Computed values

GeMn8 [#69]
functional: Meep, on r2SCAN+rVV10
polarization extinction ratio (PER) of the wire grid at 365 nm: 31.0 dB
pass-axis transmittance of the wire grid at 365 nm: 65 %

Ca2O8V3 [#12]
functional: Meep, on r2SCAN+U with the gap of HSE06
polarization extinction ratio (PER) of the wire grid at 365 nm: 3.6 dB
pass-axis transmittance of the wire grid at 365 nm: 85 %